Simulation summary

HgNa (Cmcm, #63), (001)-oriented surface, 5.1 Å film by LDA (remark: doubtful: it includes the strain energy of another functional's geometry) → surface energy 0.36 J m-2
NiTh2C (Cmcm, #63), (150)-oriented surface, no spin by r2SCAN → surface energy 1.39 J m-2
GaLaOS2 (Pbcm, #57), (011)-oriented surface, GaS-terminated, with La beneath by r2SCAN → surface energy 0.70 J m-2
IrSr3O6 (P2_1/c, #14), (010)-oriented surface, O-terminated, with O and SrO beneath by r2SCAN → surface energy 1.18 J m-2
Al5In4Be4LiSi6N20 (Pc, #7), (010)-oriented surface by r2SCAN → surface energy 1.67 J m-2
Sm3CuGeS7 (P63), (10-11) surface by r2SCAN → surface energy 0.77 J m-2
SrBr2 (Pnma), (201) surface by r2SCAN → surface energy 0.17 J m-2
Al5Ag2Ni (R3m, #160), (11-20)-oriented surface, 5.7 Å film by EAM (force field) (remark: doubtful: the cells may differ in a second way, such as a distortion that only some of them made, so their differences needn't come from the stated change) → surface energy 1.16 J m-2
PdNiTi4 (P4/mmm, #123), (100)-oriented surface, terminated by a half-occupied layer of Ti2Pd, with Ti2Ni beneath by r2SCAN → surface energy 2.34 J m-2
CaMg3SiN4 (I41/a), (110) surface, ending in N over Ca, Ca and N by r2SCAN → surface energy 1.68 J m-2
ZnPb3O4 (P2_13, #198), (110)-oriented surface by r2SCAN (remark: perhaps lowered by a distortion) → surface energy 0.34 J m-2
CaP2 (I4_122, #98), (211)-oriented surface by r2SCAN (remark: perhaps lowered by a distortion) → surface energy 0.42 J m-2
Ca2SrBa2Ge2N6 (C2/c, #15), (110)-oriented surface by r2SCAN → surface energy 0.83 J m-2
orthorhombic YF3, (111)-oriented surface by r2SCAN → surface energy 0.79 J m-2
TcW (P4_2/mmc, #131), (111)-oriented surface by r2SCAN → surface energy 3.24 J m-2
NiTiSb (F-43m, #216), (110)-oriented surface, no spin by LDA → surface energy 1.35 J m-2